DFT results

formula	space group	system	method	remark	result
AlRu$_{5}$Nb$_{2}$Si$_{2}$	#127	-	r2SCAN	-	abs. cross section per particle volume (small sphere in water, 400–700 nm) 9.0 μm²/μm³; abs. cross section per particle volume (small sphere in water, 700–1350 nm) 3.3 μm²/μm³
W8Se11S14	P-3	-	r²SCAN+rVV10	-	formation energy -0.6 eV/atom
Ti$_{2}$La$_{2}$SiO$_{9}$	#12	missing O atom (VO), 8j site at (0.16, 0.26, 0.48)	r²SCAN with HSE06 band edges	further charges may be stable	no. of unpaired e⁻ (charge +2) 0.00; no. of unpaired e⁻ (charge +1) 1
RbCsO$_{2}$	#15	-	PBEsol	-	CBM effective mass 1.01 mₑ
CaNiIn	Pnma	-	r2SCAN	-	visible transmittance T$_{vis}$ at a film thickness of 10 nm 27 %; spectral width of the hyperbolic regime 0.00 eV; average interband ε₂ between 800 and 2500 nm 35
SbOF	#19	-	HSE06	-	computed smallest direct band-gap energy E$_{g}$,dir 4.90 eV
ZrRu6P4	P-6m2	-	r2SCAN	-	free-carrier plasma frequency 2.87 eV; square root of the mean-square Fermi velocity 3.34 ×10⁵ m/s; figure of merit ρ$_{0λ}$ 22.0 ×10⁻¹⁶ Ω m²; plasma frequency along the direction where it is lowest 2.15 eV; largest principal plasma frequency 3.93 eV; product of resistivity and electron mean free path along the most favourable axis 12.4 ×10⁻¹⁶ Ω m²
Ni$_{3}$Pt$_{2}$Fe$_{3}$Mn$_{2}$	#99	-	r2SCAN	not the ground state	electronic density of states near the Fermi level (within about 0.4 eV) 0.725 states/eV per atom; spin polarisation near the Fermi level -56.92 %; largest local magnetic moment (spin contribution) 4.072 μB
Ca4SiN4	P21/c	(100) surface, ending in Ca over N	r2SCAN	-	γ$_{surf}$ 1.2 J/m^2
Dy$_{2}$NF$_{2}$	#164	-	r²SCAN+rVV10	-	bulk modulus B 133 GPa
AgLi$_{3}$Ge	#63	-	r²SCAN+rVV10	-	shear modulus 23 GPa; E-modulus 60 GPa
2H-WS$_{2}$	-	missing S atom (VS), Δμ at the growth limit of lowest defect ΔH$_{f}$	r²SCAN+rVV10 with HSE06 band edges	-	formation energy E$_{f}$ of the defect with charge 0 for a Fermi level at the top of the valence band 1.87 eV; formation energy E$_{f}$ of the defect with charge -1 for a Fermi level at the top of the valence band 3.03 eV; formation energy E$_{f}$ of the defect with charge -2 for a Fermi level at the top of the valence band 4.80 eV